Calculated properties

Formula	Space group	Functional	Result
copper germanium sulfide (Cu2GeS3)	No. 36	r²SCAN+rVV10	unit cell volume 433.5 Å³; number of formula units Z 4
Ga3Rh3WV2Ti3	No. 44	HISS	unit cell volume (Z = 2) 346.3 Å³; volume per atom 14.43 Å³
AuNiPdIn	P3m1	PET-OMat-S (machine-learned potential)	conventional cell volume 66.85 Å³; number of atoms in the cell 4
Al2InPAs2	No. 44	PBE	volume of the conventional unit cell (12 atoms) 292.2 Å³
niobium silicide Nb3Si	No. 59	TPSS	conventional cell volume (Z = 2) 133.1 Å³
Hg4Mg2SeS5	No. 8	r2SCAN	volume of the unit cell (24 atoms) 609.4 Å³
Ca(OH)Cl	P63mc	r²SCAN+rVV10	unit cell volume (8 atoms) 124.7 Å³; volume per atom 15.59 Å³
rhenium cobalt nitride Re2CoN	No. 187	r2SCAN	unit cell volume 45.60 Å³; number of formula units Z 1